Computed values

When In2SbP in #115 (temperature: 300) is calculated with Boltzmann equation in r2SCAN+rVV10, the average κ_lat (r2SCAN+vdW, 300 K) is 9.27 W/(m K), the κ_lat along the lowest-conductivity axis (T = 300 K, BTE, r²SCAN) is 6.87 W/(m K), the lattice thermal conductivity anisotropy ratio κ_max/κ_min at 300 K (BTE, r2SCAN) is 1.52, the mean ratio of phonon line width to phonon frequency at 300 K (DFT-BTE, r2SCAN) is 0.91 % and the coherence fraction κ_C/(κ_P + κ_C) at 300 K from r2SCAN BTE calculations is 0.54 %.

When PtGeS in #29 (temperature: 300) is calculated with Boltzmann equation in r2SCAN+rVV10, the average κ_lat (r2SCAN+vdW, 300 K) is 25.7 W/(m K), the κ_lat along the lowest-conductivity axis (T = 300 K, BTE, r²SCAN) is 21.96 W/(m K), the lattice thermal conductivity anisotropy ratio κ_max/κ_min at 300 K (BTE, r2SCAN) is 1.32, the mean ratio of phonon line width to phonon frequency at 300 K (DFT-BTE, r2SCAN) is 0.26 % and the coherence fraction κ_C/(κ_P + κ_C) at 300 K from r2SCAN BTE calculations is 0.19 %.